First-principles data

At the MS2 level, triclinic SnCu2BeSeS3 in P1 (under 20 GPa) shows a computed bandgap energy of 1.27 eV.